Computed values

Calculations on amorphous SiO2/largely crystalline HfO2 with an oxide layer of 75% Sr and 25% Pr with r2SCAN (remark: a learned potential made the glass) yield a threshold shift of -0.888 V, an added thickness of 2.559 Å and an energy per cation from its crystalline oxide of -0.961 eV.
With r2SCAN, we obtain for amorphous SiO2/HfO2 with an oxide layer of 75% Mo and 25% Al (remark: a learned potential made the glass) a threshold shift of -0.079 V, an added thickness of 3.91 Å and an energy per cation from its crystalline oxide of -0.041 eV.
With r2SCAN, we obtain for amorphous SiO2/predominantly crystalline HfO2 with an oxide layer of 50% lutetium and 50% niobium at 3.6×10¹⁴ cations/cm² (remark: a learned potential made the glass; this method failed its lab check) a threshold shift of -0.045 V, an added thickness of 1.471 Å and an energy per cation from its crystalline oxide of 0.085 eV.
With r2SCAN, we obtain for amorphous SiO2/largely crystalline HfO2 with an oxide layer of 50% In and 50% Ti (remark: a learned potential made the glass) a threshold shift of -0.048 V, an added thickness of 2.431 Å and an energy per cation from its crystalline oxide of 0.275 eV.